Ti6VIr5 (Cmmm), (021)-oriented surface
functional: r2SCAN meta-GGA
surface energy γ: 2.38 J/m2

Er2C2Te (C2/c)
functional: HSE06 hybrid DFT
remark: 4f levels left out
computed VBM–CBM gap: 0.00 eV

Zn6SeS5 (P-62m)
functional: HSE06 hybrid DFT
ρ: 5.144 g cm⁻³
mean distance to the closest neighbouring atom: 2.510 Å
lattice parameter a: 6.294 Å
length of lattice vector c: 5.942 Å
mean Zn-site bond distance (CN = 6): 2.572 Å

Co3P (Cmcm)
functional: r2SCAN meta-GGA
rigidity modulus: 107 GPa
modulus of elasticity: 274 GPa

ScAlCO (P63mc), -0.8% uniaxial strain along [1-100]
functional: DFT (PBEsol)
remark: without LO-TO splitting
highest-frequency Γ mode without LO–TO splitting: 809 cm^-1

Sc4AsTe3 (Cmmm)
functional: r2SCAN meta-GGA
number of 3d electrons per scandium atom in filled states: 1.9
band center ε_3d − EF of occupied Sc states: -2.81 eV
number of 4s electrons per arsenic atom in filled states: 1.6
band center ε_4s − EF of occupied As states: -11.73 eV
number of 4p electrons per arsenic atom in filled states: 4.1
band center ε_4p − EF of occupied As states: -3.64 eV

Ni3Co (P63/mmc), +2.4% biaxial strain in the (0001) plane, other dimensions held
functional: EAM (force field)
strain energy: 15.98 meV per atom
mean in-plane stress σ∥ (positive = tensile): 8.959 GPa

La4Cu3In (Pmm2)
functional: r2SCAN meta-GGA
reflectance at 450 nm: 49 %
reflectance at 550 nm: 60 %
reflectance at 633 nm: 61 %
reflectance at 650 nm: 61 %

Na5Cl4Br (C2/m), (110) surface, 11.4 Å film
functional: v2-sregTM
VBM depth below vacuum: 6.50 eV

Mg3Ni20P6 (Fm-3m)
functional: r2SCAN meta-GGA
mean vibrational wavenumber of the Mg sublattice: 238 cm^-1
mean vibrational wavenumber of the Ni sublattice: 193 cm^-1
mean vibrational wavenumber of the P sublattice: 374 cm^-1

melt-quenched amorphous Se-Ge-Te (28 at.% Ge and 23 at.% Te, balance Se)
functional: r2SCAN+rVV10
remark: a learned potential made the glass
specific heat capacity in the harmonic approximation at 100 K: 0.199 J/(g K)
specific heat capacity in the harmonic approximation at 150 K: 0.236 J/(g K)
specific heat capacity in the harmonic approximation at 200 K: 0.253 J/(g K)
specific heat capacity in the harmonic approximation at 250 K: 0.263 J/(g K)
specific heat capacity in the harmonic approximation at 300 K: 0.268 J/(g K)
specific heat capacity in the harmonic approximation at 400 K: 0.274 J/(g K)

AlPSe3S (P1)
functional: r2SCAN+rVV10
pressure derivative of the band gap: -122 meV/GPa
computed band gap volume deformation potential: 3.11 eV
computed dE_g^dir/d ln V: 0.30 eV
hydrostatic bulk modulus: 25.5 GPa

Zr2RhAl (Amm2)
functional: r2SCAN meta-GGA
real part of the dielectric constant at a wavelength of 633 nm: -5.8
imaginary dielectric function ε2(633 nm): 24

Al2Sn2S5 (Pna21)
functional: r2SCAN meta-GGA
cell volume per atom: 24.2 Å³/atom

CaPtSi (P213), neutral vacant platinum site (Va_Pt), Pt-rich
functional: r2SCAN meta-GGA
formation energy without structural relaxation: 3.62 eV
change in net magnetic moment: 0.0 μB

Ti2NiRuSb2 (I-42d)
functional: HSE06 with spin–orbit coupling
σ/τ at zero doping and T = 600 K: 0.0046 ×10¹⁸ per Ω m s
σ/τ at zero doping and T = 900 K: 0.11 ×10¹⁸ per Ω m s